DFT-r2SCAN run on ScZrCo (Cm, no. 8) finished: net magnetic moment μ = 0.00 μB/atom
DFT-r2SCAN run on Ba2IrZn3Sn4 (P-4m2, no. 115) finished: heat of formation = -0.41 eV per atom